Calculated properties

We ran r2SCAN+rVV10 shifted to the HSE06 gap on Cs2CeI4Br2 (space group C2/m) and found that its refractive index n for 589 nm light polarised nearly normal to the b–c plane is 2.11, its n(589 nm) at 4° from c is 2.34 and its real part of the refractive index for E ∥ b at 589 nm is 2.36.
When Cs2KMg2F7 (space group I4/mmm) is calculated with r2SCAN shifted to the HSE06 gap, the n(E ⊥ c) at 589 nm is 1.50 and the refractive index along the c axis at 589 nm is 1.49.
When orthorhombic CaO2 (calcium peroxide) (space group Cmcm, No. 63) is calculated with r2SCAN shifted to the HSE06 gap, the a-axis refractive index at 589 nm is 1.78, the real part of the refractive index for E ∥ b at 589 nm is 1.62 and the refractive index along the c axis at 589 nm is 1.63. In experiments on CaO2 (tetragonal, I4/mmm), the refractive index is 1.895 (at 589 nm).
We ran r2SCAN shifted to the HSE06 gap on LiPr2OsO6 (space group P21/c) and found that its n(589 nm) at 5° from c is 2.27, its refractive index at 589 nm in a direction 37° from the a axis is 2.31 and its n (λ = 589 nm, E at 19° to b) is 2.39.
When triclinic Cu5Mn2O10 (space group P-1, No. 2) is calculated with r2SCAN+U shifted to the HSE06 gap, the n(589 nm) at 45° from c is 2.56, the n (λ = 589 nm, E at 38° to b) is 2.66 and the refractive index at 589 nm in a direction 40° from the a axis is 2.98.
When AgSbCl6 (space group C2/m) is calculated with r2SCAN+rVV10 shifted to the HSE06 gap, the real part of the refractive index for E ∥ b at 589 nm is 1.99, the n(589 nm) at 53° from c is 2.05 and the refractive index at 589 nm in a direction 35° from the a axis is 2.49.
We ran r2SCAN shifted to the HSE06 gap on monoclinic Ac2WN4 (space group C2/m, No. 12) and found that its principal refractive index at 589 nm (axis nearly normal to the ab plane) is 2.61, its real part of the refractive index for E ∥ b at 589 nm is 2.65 and its refractive index at 589 nm in a direction 9° from the a axis is 2.71.
We ran r2SCAN shifted to the HSE06 gap on orthorhombic LaInO3 (lanthanum indate) (space group Imma, No. 74) and found that its a-axis refractive index at 589 nm is 2.07, its real part of the refractive index for E ∥ b at 589 nm is 2.06 and its refractive index along the c axis at 589 nm is 2.14.
When orthorhombic SrCu2O3 (space group Cmmm, No. 65) is calculated with r2SCAN shifted to the HSE06 gap, the a-axis refractive index at 589 nm is 3.19, the real part of the refractive index for E ∥ b at 589 nm is 2.42 and the refractive index along the c axis at 589 nm is 1.86.
When Cu2Mg11O13 (space group C2/m) is calculated with r2SCAN shifted to the HSE06 gap, the n(589 nm) at 38° from c is 1.71, the refractive index at 589 nm in a direction 36° from the a axis is 1.79 and the real part of the refractive index for E ∥ b at 589 nm is 2.05.
When tetragonal Hf2TiPd4Sb4 (space group I-42m, No. 121) is calculated with r2SCAN shifted to the HSE06 gap, the n(E ⊥ c) at 589 nm is 4.94 and the refractive index along the c axis at 589 nm is 5.79.
We ran r2SCAN+rVV10 shifted to the HSE06 gap on RaAg2GeSe4 (space group I222) and found that its a-axis refractive index at 589 nm is 2.91, its real part of the refractive index for E ∥ b at 589 nm is 2.90 and its refractive index along the c axis at 589 nm is 2.69.
We ran r2SCAN shifted to the HSE06 gap on orthorhombic HfO(SO4) (hafnium oxysulfate) (space group Pnma, No. 62) and found that its a-axis refractive index at 589 nm is 1.63, its real part of the refractive index for E ∥ b at 589 nm is 1.70 and its refractive index along the c axis at 589 nm is 1.66.
When RbLiPr2S4 (space group Cmcm) is calculated with r2SCAN+rVV10 shifted to the HSE06 gap, the a-axis refractive index at 589 nm is 2.41, the real part of the refractive index for E ∥ b at 589 nm is 2.34 and the refractive index along the c axis at 589 nm is 2.37.
We ran r2SCAN+U shifted to the HSE06 gap on rhombohedral MgMnO2 (space group R-3m, No. 166) and found that its n(E ⊥ c) at 589 nm is 1.91 and its refractive index along the c axis at 589 nm is 1.93.
When C4H9CuNO3 (space group P21/c) is calculated with r2SCAN+rVV10 shifted to the HSE06 gap, the real part of the refractive index for E ∥ b at 589 nm is 1.65, the refractive index at 589 nm in a direction 37° from the a axis is 1.65 and the n(589 nm) at 27° from c is 1.70.
We ran r2SCAN+rVV10 shifted to the HSE06 gap on monoclinic PtSe2Br2 (space group C2/m, No. 12) and found that its refractive index at 589 nm in a direction 21° from the a axis is 3.47, its real part of the refractive index for E ∥ b at 589 nm is 4.77 and its n(589 nm) at 13° from c is 5.31.
We ran r2SCAN+rVV10 shifted to the HSE06 gap on C6H21Cl3N2 (space group P21) and found that its n(589 nm) at 44° from c is 1.57, its refractive index at 589 nm in a direction 45° from the a axis is 1.59 and its real part of the refractive index for E ∥ b at 589 nm is 1.63.
When CoReF6 (space group R-3) is calculated with r2SCAN+U shifted to the HSE06 gap, the n(E ⊥ c) at 589 nm is 1.62 and the refractive index along the c axis at 589 nm is 1.63.
When monoclinic SrRuF5 (space group C2/c, No. 15) is calculated with r2SCAN shifted to the HSE06 gap, the real part of the refractive index for E ∥ b at 589 nm is 1.54, the refractive index n at 589 nm for polarisation normal to (100) is 1.57 and the refractive index along the c axis at 589 nm is 1.63.
We ran r2SCAN shifted to the HSE06 gap on orthorhombic MgNb2O4 (space group Pbcm, No. 57) and found that its a-axis refractive index at 589 nm is 3.47, its real part of the refractive index for E ∥ b at 589 nm is 2.16 and its refractive index along the c axis at 589 nm is 3.46.
When monoclinic Tl2ScPuSe4 (space group P2/m, No. 10) is calculated with r2SCAN+rVV10 shifted to the HSE06 gap, the real part of the refractive index for E ∥ b at 589 nm is 2.50, the n(589 nm) at 6° from c is 3.05 and the refractive index n for 589 nm light polarised nearly normal to the b–c plane is 3.18.
We ran r2SCAN+rVV10 shifted to the HSE06 gap on C19H11NO2RuS (space group P-1) and found that its refractive index at 589 nm in a direction 39° from the a axis is 1.83, its n(589 nm) at 38° from c is 2.17 and its n (λ = 589 nm, E at 48° to b) is 2.30.
When rhombohedral NaIn2PuI6 (space group R3, No. 146) is calculated with r2SCAN+rVV10 shifted to the HSE06 gap, the n(E ⊥ c) at 589 nm is 2.22 and the refractive index along the c axis at 589 nm is 2.15.
We ran r2SCAN+rVV10 shifted to the HSE06 gap on tetragonal CsSmSe4 (space group P4/nbm, No. 125) and found that its n(E ⊥ c) at 589 nm is 3.02 and its refractive index along the c axis at 589 nm is 2.38.
We ran r2SCAN+rVV10 shifted to the HSE06 gap on monoclinic CdSbP (space group C2, No. 5) and found that its real part of the refractive index for E ∥ b at 589 nm is 4.70, its refractive index n for 589 nm light polarised nearly normal to the b–c plane is 5.07 and its n(589 nm) at 5° from c is 5.95.
When monoclinic Ca3(SeO3)2Cl2 (space group C2, No. 5) is calculated with r2SCAN shifted to the HSE06 gap, the n(589 nm) at 9° from c is 1.74, the real part of the refractive index for E ∥ b at 589 nm is 1.84 and the refractive index n for 589 nm light polarised nearly normal to the b–c plane is 1.86.
We ran r2SCAN shifted to the HSE06 gap on monoclinic Bi2PdAuO6 (space group P2_1/c, No. 14) and found that its real part of the refractive index for E ∥ b at 589 nm is 2.94, its refractive index n for 589 nm light polarised nearly normal to the b–c plane is 3.02 and its n(589 nm) at 3° from c is 3.30.
When tetragonal Bi3TiNbO9 (bismuth titanium niobate) (space group I4mm, No. 107) is calculated with r2SCAN shifted to the HSE06 gap + spin-orbit coupling, the n(E ⊥ c) at 589 nm is 2.67 and the refractive index along the c axis at 589 nm is 2.51.